According to MACE-MPA-0 (machine-learned potential), Ni7Pd2 (P-31m, trigonal) has a unit cell volume (Z = 1) of 108.6 Å³ and a volume per atom of 12.06 Å³.